DFT results

SrO3 [Aea2], F_O defect, site 8b at 0.12 0.14 0.62, in equilibrium with the phases into which the crystal would decompose by r²SCAN with HSE06 band edges (remark: further charges may be stable; Its formation energy is below zero at every Fermi level, so either the crystal takes up this defect in bulk, or a competing phase that would limit it isn't listed) -> midgap formation energy -0.90 eV
ReNa3Rb2O6 [C2/m], V_O defect, site 4i at 0.3 0 0.67, in the growth that favours it most by r²SCAN with HSE06 band edges (remark: further charges may be stable) -> midgap formation energy -1.30 eV
monoclinic Bi2Te4O11, Bi_i defect, in the growth that favours it most by r²SCAN with HSE06 band edges (remark: further charges may be stable) -> midgap formation energy 3.60 eV
Ag2PO3F [C2/c], Cl_O defect, site 8f at 0.15 0.15 0.11, in the growth that favours it most by r²SCAN with HSE06 band edges -> midgap formation energy 2.14 eV
W2Ag3Na3O6F6 [R-3], V_Na defect, site 3a at 0 0 0, in equilibrium with the phases into which the crystal would decompose by r²SCAN with HSE06 band edges (remark: further charges may be stable) -> midgap formation energy -0.10 eV
Dy2OS2 [P2_1/c], F_O defect, in the growth that favours it most by r²SCAN with HSE06 band edges (remark: further charges may be stable) -> midgap formation energy -0.38 eV
cinnabar-type HgSe, H_i defect, in the growth that favours it most by r²SCAN+rVV10 with HSE06 band edges (remark: further charges may be stable) -> midgap formation energy 1.16 eV
ordered Mg0.5Zn0.5O [R-3m], N_O defect, in the growth that favours it most by r²SCAN with HSE06 band edges -> midgap formation energy 2.63 eV